compound, space group, functional, mean imaginary part of the interband dielectric function from 800 to 2500 nm
Hf6PtAs2, P-62m, r²SCAN, 30
Y8C3O2, C2/m, r²SCAN, 12